Simulation summary

When Cu4SnSb (P4/mmm) is calculated with r²SCAN, the cell volume (Z = 1) is 95.72 Å³. When InRh2Y2 (Immm, no. 71) is calculated with r²SCAN+D3(BJ), the cell volume is 209.4 Å³ and the number of atoms in the cell is 10. We ran OFR2 on Ba2ScSr (P4mm, no. 99) and found that its cell volume V (4 atoms) is 190.0 Å³. When Heusler InMgNi2 (Fm-3m, no. 225) is calculated with revTPSS, the unit cell volume is 225.8 Å³ and the number of atoms in the cell is 16. When GaSe (C2/m, no. 12) is calculated with SevenNet-0+D3(BJ) (machine-learned potential), the volume of the unit cell is 196.6 Å³ and the number of atoms in the cell is 8. When K2SBr3F3 (Fmm2) is calculated with GGA-PBEsol, the unit cell volume (Z = 4) is 906.9 Å³ and the volume per atom is 25.19 Å³. We ran GGA-PBEsol on Rh2W (Cmcm, no. 63) and found that its unit cell volume (12 atoms) is 168.9 Å³ and its volume per atom is 14.08 Å³. We ran r²SCAN on Sr4Pt2Au (R-3m) and found that its unit cell volume (hexagonal axes) is 610.1 Å³ and its number of atoms in the cell is 21. When Ti2Ni3 (Cmcm) is calculated with r²SCAN, the cell volume is 252.2 Å³, the number of atoms in the cell is 20 and the volume per atom is 12.61 Å³. We ran r²SCAN+SOC on Br6Tl2W (Fm-3m, no. 225) and found that its unit cell volume (Z = 4) is 1108 Å³. We ran WC on AlAs3BGa (P3m1, no. 156) and found that its unit cell volume (6 atoms) is 119.0 Å³. When GaBNAs (P-6m2) is calculated with PBE+D3(BJ), the unit cell volume is 62.74 Å³ and the number of atoms in the cell is 4. When AgMoF8 (P63) is calculated with r²SCAN+U, the cell volume V (20 atoms) is 345.4 Å³. We ran r²SCAN on Na2O9Ti4 (C2/m, no. 12) and found that its volume of the conventional unit cell (60 atoms) is 737.4 Å³. When C14H14N4O4 (P-1) is calculated with r²SCAN+rVV10, the unit-cell volume is 324.7 Å³ and the number of atoms in the cell is 36. We ran SevenNet-l3i5 (machine-learned potential) on AuAg2Sn (Ama2) and found that its unit cell volume is 314.1 Å³, its number of atoms in the cell is 16 and its volume per atom is 19.63 Å³. When BaPbTi2O6 (I4mm) is calculated with PBE+U, the conventional cell volume (20 atoms) is 261.0 Å³. When Li2SbNbO6 (R-3) is calculated with MACE-MPA-0 (machine-learned potential), the cell volume (hexagonal axes) is 329.9 Å³ and the number of atoms in the cell is 30. We ran GGA-PBEsol on InCu3O2 (R-3m) and found that its volume of the unit cell (hexagonal axes, 18 atoms) is 274.4 Å³. We ran PET-OMat-S (machine-learned potential) on CuFe8Pt (Cmmm, no. 65) and found that its cell volume V is 243.1 Å³ and its number of formula units Z is 2. We ran SG4 on AuGa5Ru4 (P4/mmm, no. 123) and found that its volume of the unit cell is 139.1 Å³ and its number of atoms in the cell is 10. We ran r²SCAN+rVV10 on CaIn2Te4 (I4/m, no. 87) and found that its unit cell volume is 506.9 Å³, its number of formula units Z is 2 and its volume per atom is 36.21 Å³. When Ho6O12W (R-3, no. 148) is calculated with r²SCAN, the conventional cell volume (hexagonal axes) is 755.2 Å³ and the number of atoms in the cell is 57. We ran r²SCAN on HfGeO4 (P-4m2) and found that its cell volume is 62.79 Å³ and its number of atoms in the cell is 6.